Calculated properties

r2SCAN+U gives cubic copper molybdenum oxide Cu2MoO4 (#220) a unit cell volume (Z = 12) of 1671 Å³ and a volume per atom of 19.89 Å³. LDA gives monoclinic cesium silver thallium chloride CsAg2TlCl4 (#10) (remark: doubtful: it relaxed to a cell whose proportions differ from the given one's by over 8%) a unit cell volume (8 atoms) of 201.2 Å³. BEEF-vdW predicts that tetragonal Sn2SeS (#141) has a unit cell volume of 437.2 Å³ and a number of atoms in the cell of 16. PET-OMat-S (machine-learned potential) predicts that Zn2SeTe (P3m1) has a unit cell volume of 106.4 Å³, a number of formula units Z of 1 and a volume per atom of 26.60 Å³. revPBE gives cubic ruthenium silicide RuSi2 (#225) a unit cell volume of 187.8 Å³, a number of atoms in the cell of 12 and a volume per atom of 15.65 Å³. r²SCAN gives rhombohedral scandium rhodium fluoride ScRhF6 (#148) a unit cell volume (hexagonal axes) of 317.3 Å³ and a number of atoms in the cell of 24. r2SCAN+rVV10 predicts that CsKSnTeSe2 (P-1) has a unit cell volume of 458.9 Å³, a number of formula units Z of 2 and a volume per atom of 38.24 Å³. PET-OMAD-S (machine-learned potential) gives CaMg2Bi2 (P-3m1) a unit cell volume (5 atoms) of 147.2 Å³. r²SCAN gives tetragonal lanthanum manganese nitride LaMnN2 (#122) a unit cell volume (16 atoms) of 224.3 Å³. GGA-PBEsol predicts that tetragonal Hf4RhCu intermetallic (#123) has a unit cell volume of 109.2 Å³, a number of atoms in the cell of 6 and a volume per atom of 18.20 Å³. LDA gives ZrTiPbN2 (Cmcm) a unit cell volume (Z = 4) of 336.2 Å³. r²SCAN predicts that LaY4N5 (C2/m) has a unit cell volume (20 atoms) of 309.2 Å³. PET-MAD-S 1.6 (machine-learned potential) predicts that monoclinic titanium ruthenium silicide Ti2RuSi2 (#12) has a unit cell volume of 145.2 Å³ and a number of formula units Z of 2. MACE-MPA-0 (machine-learned potential) predicts that rhombohedral ruthenium cobalt silicide RuCo2Si4 (#166) has a unit cell volume (hexagonal axes, 21 atoms) of 279.3 Å³. GGA-PBEsol gives Pd5NiSi6 (C2/m) a unit cell volume of 321.9 Å³, a number of formula units Z of 2 and a volume per atom of 13.41 Å³. PET-OMat-S (machine-learned potential) gives orthorhombic beryllium thallium titanium telluride BeTl2TiTe4 (#42) a unit cell volume (Z = 12) of 2992 Å³. PET-OMat-S (machine-learned potential) gives orthorhombic lithium uranium iron antimonide LiUFe4Sb4 (#65) a unit cell volume of 395.7 Å³, a number of atoms in the cell of 20 and a volume per atom of 19.79 Å³. GGA-PBEsol gives monoclinic Ni3Fe2Co3 intermetallic (#6) (remark: doubtful: the run may have ended in a false, metastable or unconverged electronic or spin state) a unit cell volume (Z = 1) of 82.56 Å³ and a volume per atom of 10.32 Å³. HSE06 gives ZnN6 (C2) a unit cell volume of 421.4 Å³ and a number of atoms in the cell of 28. r²SCAN predicts that monoclinic uranium tungsten silicide U2W3Si4 (#14) has a unit cell volume of 301.5 Å³, a number of atoms in the cell of 18 and a volume per atom of 16.75 Å³. r2SCAN+rVV10 gives hexagonal GaBNP (#187) a unit cell volume of 70.80 Å³ and a number of atoms in the cell of 4. r²SCAN gives monoclinic TeSe3O12 (#3) a unit cell volume of 176.5 Å³ and a number of atoms in the cell of 16. SevenNet-0 (machine-learned potential) gives Hf2MoCN2 (P-3m1) a unit cell volume (Z = 1) of 68.44 Å³. r²SCAN gives WTaCSi (Pmm2) a unit cell volume of 54.22 Å³, a number of atoms in the cell of 4 and a volume per atom of 13.56 Å³.